According to r2SCAN+rVV10, CsCNS in Pnma (+3.6% shear strain between [010] and [001]) has a hole mass (harmonic mean over directions) of 3.952 m_e.
At the PBE+D3(BJ) level, C2GeSi in P-6m2 (-3% uniaxial strain along [1-100]) shows a hole mass (harmonic mean over directions) of 0.927 m_e, an energy relative to the unstrained cell of 17.34 meV/atom and a uniaxial stress, positive in tension of -12.32 GPa.
At the GGA-PBEsol level, cristobalite-type AsBO4 in I-4 (at 9 GPa) shows a hole mass (harmonic mean over directions) of 2.627 m_e, a shear modulus (Hill average) of 44.14 GPa, a Young's modulus (Hill average) of 112.9 GPa, an elastic constant C11 of 143.2 GPa and an elastic constant C12 of 16.09 GPa.
At the GGA-PBEsol level, As2Cl12Cs4Mg in R-3m (+1% biaxial strain in the (10-10) plane, other dimensions held) (remark: doubtful) shows a hole mass (harmonic mean over directions) of 1.978 m_e.
At the DFT-LDA level, In3Al2P5 (indium aluminum phosphide) in R3m shows a hole mass (harmonic mean over directions) of 0.214 m_e.
At the GGA-PBEsol level, GeSi3 in P3m1 (+1.6% biaxial strain in the (0001) plane) (remark: doubtful: the gap is so narrow that the bands may be inverted) shows a hole mass (harmonic mean over directions) of 0.184 m_e.
Experiment gives unstrained InP (sphalerite, F-43m) a hole mass of 0.4 m_e. At the revPBE level, zinc-blende InP (-0.75% uniaxial strain along [001]) shows a hole mass (harmonic mean over directions) of 0.084 m_e, an energy relative to the unstrained cell of 0.256 meV/atom and a uniaxial stress, positive in tension of -0.398 GPa.
According to r²SCAN, Al4LaLuO12Sc2 in C2/m has a hole mass (harmonic mean over directions) of 1.544 m_e.
According to r²SCAN, MgZnO2 (magnesium zinc oxide) in Pmc2_1 (remark: doubtful) has a hole mass (harmonic mean over directions) of 1.205 m_e.
According to PBEsol+D3(BJ), BrKSe3 in R3m (remark: doubtful) has a hole mass (harmonic mean over directions) of 1.902 m_e.
According to GGA-PBEsol, Ga2S3 (gallium sulfide) in R-3c has a hole mass (harmonic mean over directions) of 0.552 m_e, a shear modulus (Hill average) of 32.02 GPa, a Young's modulus (Hill average) of 86.35 GPa, an elastic constant C11 of 155.9 GPa, an elastic constant C12 of 83.91 GPa and an elastic constant C13 of 54.62 GPa.
According to PBE+D3(BJ), 2H-SnS2 in P-3m1 has a hole mass (harmonic mean over directions) of 0.701 m_e, a shear modulus (Hill average) of 22.97 GPa, a Young's modulus (Hill average) of 56.69 GPa, an elastic constant C11 of 125.4 GPa and an elastic constant C12 of 32.66 GPa.
According to GGA-PBE, ScInAl2N4 (scandium indium aluminum nitride) in P4mm (on the lattice of ScGaAl2N4) has a hole mass (harmonic mean over directions) of 0.520 m_e.
At the GLLB-SC level, C2SiTi in P3m1 (+1% uniaxial strain along [0001]) shows a hole mass (harmonic mean over directions) of 0.569 m_e.
At the GGA-PBE level, MgCdZn2Te4 (magnesium cadmium zinc telluride) in Cm (+0.75% biaxial strain in the (001) plane) shows a hole mass (harmonic mean over directions) of 0.217 m_e, an energy relative to the unstrained cell of 0.505 meV/atom and a mean in-plane stress, positive in tension of 0.424 GPa.
According to AM05+SOC, HfPtSi (hafnium platinum silicide) in F-43m (-1.2% biaxial strain in the (001) plane) has a hole mass (harmonic mean over directions) of 0.452 m_e, an energy relative to the unstrained cell of 3.926 meV/atom and a mean in-plane stress, positive in tension of -2.855 GPa.
At the GGA-PBE level, HfNiGe in F-43m shows a hole mass (harmonic mean over directions) of 0.507 m_e, a shear modulus (Hill average) of 83.45 GPa, a Young's modulus (Hill average) of 209.7 GPa, an elastic constant C11 of 248.3 GPa and an elastic constant C12 of 91.21 GPa.
According to GGA-PBE, Sc3AlN4 in I4/mmm (+1% biaxial strain in the (001) plane) has a hole mass (harmonic mean over directions) of 0.342 m_e.
According to GGA-PBEsol, BaSrMo2O8 in I-4 has a hole mass (harmonic mean over directions) of 2.675 m_e, a shear modulus (Hill average) of 28.82 GPa, a Young's modulus (Hill average) of 75.63 GPa, a highest zone-centre vibration of the computed cell of 886.1 cm⁻¹, an energy of mixing from BaMoO4 and SrMoO4 in the I41/a structure of 7.617 meV/atom and a Poisson's ratio (Hill average) of 0.312.
As measured, NaI (Fm-3m) has a shear modulus of 8.56 GPa (rock salt, single crystal, 298 K, Hill average of single-crystal constants, ultrasonic pulse), a Young's modulus of 22 GPa, a C11 of 30.07 GPa (cubic, single crystal, 300 K), a C12 of 8.8 GPa (295 K) and a C44 of 7.42 GPa (NaCl type, single crystal, 298 K, adiabatic). According to GGA-PBEsol, NaI (sodium iodide) in Fm-3m has a hole mass (harmonic mean over directions) of 0.735 m_e, a shear modulus (Hill average) of 9.12 GPa, a Young's modulus (Hill average) of 23.24 GPa, an elastic constant C11 of 36.07 GPa, an elastic constant C12 of 7.60 GPa and an elastic constant C44 of 6.72 GPa.
At the TASK level, stishovite (SiO2) in P42/mnm (at 4 GPa) shows a hole mass (harmonic mean over directions) of 1.238 m_e.
In the lab, unstrained GaP (F-43m) shows a hole mass of 0.67 m_e (300 K). According to revPBE, zinc-blende GaP in F-43m (-2.4% biaxial strain in the (001) plane) has a hole mass (harmonic mean over directions) of 0.227 m_e.
According to rSCAN, InGa3P4 (indium gallium phosphide) in P-4m2 has a hole mass (harmonic mean over directions) of 0.233 m_e.
At the GGA-PBEsol level, GaInP2 in P3m1 shows a hole mass (harmonic mean over directions) of 0.190 m_e, a shear modulus (Hill average) of 39.28 GPa, a Young's modulus (Hill average) of 100.0 GPa, an elastic constant C11 of 127.3 GPa and an elastic constant C12 of 48.95 GPa.